## rutile GeO2 in P42/mnm, Mo hopping between interstitial positions, q = +5, unpaired electrons: 1
DFT-HSE06 results
remark: r2SCAN's barrier changed by +0.49 eV from the smaller supercell to the larger, so it may not be converged in the cell's size
Em along [0 1 0]: 2.52 eV